Calculated properties

Compound & Space group & System & Method & Result & experimental value \\
\hline
AtF$_{6}$Tl & Cmme & - & r²SCAN & calculated density 6.35 g cm⁻³; energy relative to competing phases -83 meV atom⁻¹ & - \\
vanadium dioxyfluoride & P2$_{1}$2$_{1}$2$_{1}$ & - & r²SCAN+rVV10 & calculated density 3.59 g cm⁻³; E$_{coh}$ 5.49 eV/atom & - \\
AsTe$_{2}$Tl & P2$_{1}$ & - & r²SCAN & calculated density 6.60 g cm⁻³; energy relative to competing phases 25 meV atom⁻¹; E$_{coh}$ 2.50 eV/atom & - \\
As$_{2}$PtSi$_{2}$ & C2 & - & r²SCAN+rVV10 & calculated density 7.35 g cm⁻³; energy relative to competing phases 36 meV atom⁻¹; E$_{coh}$ 4.75 eV/atom & - \\
BeI$_{12}$Zr$_{6}$ & R$\bar{3}$ & - & r²SCAN+rVV10 & calculated density 5.54 g cm⁻³; energy relative to competing phases -46 meV atom⁻¹; E$_{coh}$ 4.06 eV/atom & - \\
HNi$_{3}$O$_{4}$ & C2/m & - & r²SCAN+U & calculated density 5.58 g cm⁻³ & - \\
LiMoNaO$_{4}$ & Imma & - & r²SCAN & calculated density 3.74 g cm⁻³; E$_{coh}$ 5.05 eV/atom & - \\
BrIS$_{2}$Sm$_{2}$ & Pc & - & GGA-PBE & calculated density 5.43 g cm⁻³; energy relative to competing phases 31 meV atom⁻¹ & - \\
BrCl$_{7}$P$_{2}$ & Cm & - & r²SCAN+D4 & calculated density 2.12 g cm⁻³; energy relative to competing phases 49 meV atom⁻¹ & - \\
cubic perovskite cesium calcium fluoride & - & - & r²SCAN & calculated density 4.15 g cm⁻³; energy relative to competing phases -11 meV atom⁻¹; E$_{coh}$ 4.82 eV/atom & - \\
scandium sesquichloride & C2/m & - & r²SCAN+rVV10 & calculated density 2.93 g cm⁻³; energy relative to competing phases -8 meV atom⁻¹; E$_{coh}$ 4.55 eV/atom & - \\
Br$_{6}$LiMnRu & P2/m & - & r²SCAN+U+rVV10 & calculated density 4.67 g cm⁻³; energy relative to competing phases 11 meV atom⁻¹ & - \\
MoO$_{4}$P & P4$_{1}$22 & - & r²SCAN+U & calculated density 4.64 g cm⁻³ & - \\
MnO$_{3}$Sc & P6$_{3}$cm & - & r²SCAN+U & calculated density 4.47 g cm⁻³; energy relative to competing phases -17 meV atom⁻¹ & density = 4350 kg/m³ \\
LiNi$_{2}$O$_{8}$P$_{2}$ & Amm2 & - & r²SCAN & calculated density 4.09 g cm⁻³; E$_{coh}$ 5.08 eV/atom; D(E$_{F}$) 0.344 per eV per atom & - \\
cesium tetrafluoroborate & I$\bar{4}$2m & - & r²SCAN+rVV10 & calculated density 3.04 g cm⁻³; energy relative to competing phases 42 meV atom⁻¹; E$_{coh}$ 5.02 eV/atom & CsBF4 (barite type, Pnma): density = 3.305 g/cm³ \\
Al$_{3}$NiY & Pnma & - & r²SCAN & calculated density 4.38 g cm⁻³; energy relative to competing phases -2 meV atom⁻¹; E$_{coh}$ 4.54 eV/atom; D(E$_{F}$) 0.37 per eV per atom & - \\
BaF$_{5}$Mo & C2/c & - & r²SCAN+U & calculated density 3.98 g cm⁻³; energy relative to competing phases 45 meV atom⁻¹ & - \\
Sc3SnC & Pm-3m & - & r²SCAN+rVV10 & calculated density 4.80 g cm⁻³; energy relative to competing phases -124 meV atom⁻¹; E$_{coh}$ 5.67 eV/atom; D(E$_{F}$) 0.50 per eV per atom & - \\
CuSnF6 & P-1 & - & r²SCAN & calculated density 4.68 g cm⁻³; energy relative to competing phases -50 meV atom⁻¹; E$_{coh}$ 3.93 eV/atom & - \\
Cr$_{3}$FeTa$_{2}$ & P6$_{3}$/mmc & - & GGA-PBEsol & calculated density 12.11 g cm⁻³; D(E$_{F}$) 1.32 per eV per atom & - \\
PdUO$_{4}$ (palladium uranium oxide) & P-1 & NSP calculation & r²SCAN & calculated density 7.87 g cm⁻³; E$_{coh}$ 5.78 eV/atom & - \\
CsCl-type rubidium chloride & - & - & GGA-PBEsol & calculated density 3.418 g cm⁻³; mean NN distance 3.367 Å; lattice constant a 3.887 Å; ⟨d$_{NN}$⟩ (Rb site, 8-fold coordination) 3.367 Å & RbCl (NaCl type, Fm-3m): density = 2.76 g/cm³ \\
AuCs$_{2}$CuH$_{6}$ & I4/mmm & - & r²SCAN & calculated density 4.94 g cm⁻³; energy relative to competing phases 35 meV atom⁻¹; E$_{coh}$ 2.43 eV/atom & - \\